DFT results

Task: estimate the r2SCAN+rVV10 result for triclinic CuCdSi$_{3}$As$_{5}$ (P1) (spin-paired calculation).
Answer: density 4.87 g/cm3 and cohesive energy 3.64 eV atom⁻¹

Task: estimate the r2SCAN+rVV10 result for FrYbCoSe3 (Cmcm).
Answer: density 6.51 g/cm3 and energy of formation including the spin-orbit interaction -1.336 eV atom⁻¹

Q: What does r2SCAN meta-GGA give for orthorhombic CoGa$_{6}$Sn$_{2}$ (Amm2) (spin-paired calculation)?
A: The density is 7.08 g/cm3, the cohesive energy is 3.11 eV atom⁻¹ and the Fermi-level density of states is 0.325 per eV per atom.

Task: estimate the r2SCAN meta-GGA result for rhombohedral Th$_{2}$AsS (R-3m).
Answer: density 9.38 g/cm3, E$_{hull}$ (compound itself excluded from the hull) 1 meV atom⁻¹, cohesive energy 6.25 eV atom⁻¹ and Fermi-level density of states 0.65 per eV per atom

Q: What does r2SCAN+U give for Fe3NdBa2O9 (P-3c1, No. 165)?
A: The density is 6.65 g/cm3.

Task: estimate the r2SCAN meta-GGA result for tetragonal Sc$_{2}$Fe$_{5}$GaB$_{2}$ (P4/mbm).
Answer: density 6.44 g/cm3

Q: What does r2SCAN meta-GGA give for tetragonal CuNi$_{5}$Mn$_{2}$ (I4/mmm)?
A: The density is 8.567 g/cm3, the mean nearest-neighbour (NN) spacing is 2.511 Å, the length of lattice vector a is 5.075 Å, the lattice constant c is 7.028 Å and the average Mn-site bond length (12 nearest neighbors) is 2.520 Å.

Task: estimate the r2SCAN+rVV10 result for monoclinic CaAlC$_{2}$ (P2$_{1}$/m).
Answer: density 2.83 g/cm3, E$_{hull}$ (compound itself excluded from the hull) 80 meV atom⁻¹ and cohesive energy 5.59 eV atom⁻¹

Task: estimate the r2SCAN meta-GGA result for amorphous Fe56Nb20B13Ga11 (remark: a learned potential made the glass).
Answer: density 7.77 g/cm3

Task: estimate the r2SCAN+rVV10 result for Ge$_{46}$Se$_{13}$Te$_{41}$ glass (remark: a learned potential made the glass).
Answer: density 5.30 g/cm3

Task: estimate the r2SCAN meta-GGA result for monoclinic Mg$_{2}$Ti$_{3}$ (C2/m).
Answer: density 3.31 g/cm3, E$_{hull}$ (compound itself excluded from the hull) 20 meV atom⁻¹, cohesive energy 3.47 eV atom⁻¹ and Fermi-level density of states 0.58 per eV per atom

Q: What does r2SCAN meta-GGA give for tetragonal La$_{2}$Ni$_{4}$Ge$_{3}$Sb (P4mm)?
A: The density is 7.80 g/cm3.